Compound & Space group & Case & Functional & Remark & Result \\
\hline
Hg$_{2}$ScIn$_{3}$Sn$_{2}$S$_{12}$ & #12 & - & HSE06 & - & calculated energy band gap 1.6 eV \\
YPdP & #62 & - & r²SCAN & - & C44 74.1 GPa; C55 60.0 GPa; C66 75.9 GPa \\
KCoB$_{4}$O$_{6}$F$_{3}$ & #14 & - & r2SCAN+U & - & magnetic transition temperature (MFA) 1.3 K; Weiss temperature θ$_{W}$ 1.3 K \\
amorphous Si50B31Ti19 oxide & - & - & r2SCAN+rVV10 & a learned potential made the glass & Cahill-Pohl minimum thermal conductivity at 300 K 0.93 W/(m K); Cahill-Pohl lower limit to the thermal conductivity at high T 1.0 W/(m K); longitudinal sound velocity 4.90 km/s; transverse elastic wave velocity 2.89 km/s \\
monoclinic Y$_{2}$MoO$_{6}$ & - & 300 K & r²SCAN & - & intragranular κ$_{lat}$ along the a axis (grain size 100 nm) 2.4 W/(m K); b-axis lattice thermal conductivity of a single 100 nm grain 2.1 W/(m K); lattice contribution to the thermal conductivity along c within one grain of size 100 nm 2.9 W/(m K) \\
ordered GeTe$_{0.75}$S$_{0.25}$ (010) & #13 & outermost layer Te, subsurface Ge$_{2}$S, from the bulk band edges & HSE06 & - & surface ionization potential 4.7 eV \\
YAgW$_{2}$O$_{8}$ (11-1) & #12 & outermost layer half a plane of O, subsurface half a plane of O and Ag & r²SCAN & - & half the trace of the surface stress tensor (tensile positive) 1.5 N/m \\
monoclinic ZrO2 & P21/c & Sc on Zr's site next to interstitial F & HSE06 & Sc_Zr–F_i(0) can rearrange into a lower defect; the host may rearrange around Sc_Zr–F_i(0); Sc_Zr–F_i can rearrange into a lower defect & metastable charge-state transition level (1−/0) referenced to the VBM 1.49 eV; metastable charge-state transition level (1−/0) under the CBM 3.72 eV \\
zinc silicon nitride (ZnSiN$_{2}$) & #166 & uniaxially strained by +1.5% along [0001] & PBEsol & - & calculated minimum direct band gap 2.799 eV \\
silver aluminate (AgAlO$_{2}$) & #33 & (001) in-plane biaxial strain of -1.2% & r²SCAN & - & lowest Γ-point phonon frequency excluding acoustic modes (imaginary reported as negative) 51.36 cm⁻¹; mean electronic dielectric constant ε$_{∞}$ 3.881; static refractive index n(0) averaged over directions 1.970 \\
BeSnN$_{2}$ & #33 & - & r²SCAN & - & average LO phonon energy 87 meV \\
LaInTe$_{2}$ & #38 & - & HSE06 + SOC & - & intrinsic S$_{aa}$(300 K) -538 μV/K; intrinsic S$_{aa}$(600 K) -282 μV/K; intrinsic S$_{aa}$(900 K) -179 μV/K; undoped b-axis Seebeck coefficient at 600 K 51 μV/K; undoped b-axis Seebeck coefficient at 900 K 45 μV/K \\
Al$_{2}$Y & #139 & keeping the Mg$_{2}$Y lattice & r²SCAN & - & bulk resistivity × MFP, basal plane 9.353 10⁻¹⁶ Ω m²; ρλ along the c-axis 14.42 10⁻¹⁶ Ω m² \\
KAgAmTe$_{3}$ & #63 & - & r2SCAN+rVV10 & - & 3p orbital population per K atom (occupied states) 6.0; centroid of the occupied K 3p PDOS (E$_{F}$ = 0) -13.83 eV; 4d orbital population per Ag atom (occupied states) 9.8; centroid of the occupied Ag 4d PDOS (E$_{F}$ = 0) -4.18 eV; 6d orbital population per Am atom (occupied states) 2.3; 5f orbital population per Am atom (occupied states) 6.5 \\
CsSrBi & P4/nmm & - & RS-DDH & - & calculated maximum gap around the Fermi energy 1.497 eV; calculated ε(lowest unoccupied) − ε(highest occupied) 1.497 eV \\
Sr$_{2}$TeI$_{2}$ & #166 & - & BEEF-vdW & without LO-TO splitting & top zone-centre optical mode 144 cm⁻¹ \\
thallium(I) pyrophosphate (Tl$_{4}$P$_{2}$O$_{7}$) & #15 & - & r²SCAN & - & nearest-neighbour P–O distance 1.51 angstrom; nearest-neighbour Tl–O distance 2.54 angstrom \\
Ti$_{4}$Fe & #139 & - & r²SCAN & - & largest sphere-integrated spin magnetic moment 0.38 μ_B \\
CsPrS2 & R-3m & Mg on Pr's site & r2SCAN+rVV10 with HSE06 band edges & further charges may be stable; 4f levels left out & charge-state transition level (1+/3+) referenced to the VBM 0.62 eV; charge-state transition level (1+/3+) under the CBM 2.39 eV; charge-state transition level (1−/1+) referenced to the VBM 0.83 eV; charge-state transition level (1−/1+) under the CBM 2.18 eV \\
monoclinic strontium hafnium niobium oxide (Sr2HfNbO6) & C2/m & - & HSE06 & - & largest unsigned sphere-projected magnetic moment among niobium sites 0.44 μ_B \\
sodium pentafluoroantimonate(III) (Na$_{2}$SbF$_{5}$) & #19 & - & HSE06 & - & calculated smallest direct band-gap energy E$_{g}$,dir 6.26 eV; calculated band gap with SOC 6.21 eV; calculated min. direct gap (incl. SOC) 6.23 eV \\
AgMoTeO$_{6}$ & #163 & - & r²SCAN & - & largest sphere-integrated spin magnetic moment 0.42 μ_B \\
MnNiPd$_{6}$ & #123 & - & r²SCAN & - & V/N 14 A^3/atom \\
TaNbZn & #67 & - & r²SCAN & - & volume-normalized absorption cross section of a small nanosphere in water (400–700 nm) 14 μm²/μm³; volume-normalized absorption cross section of a small nanosphere in water (700–1350 nm) 4.1 μm²/μm³ \\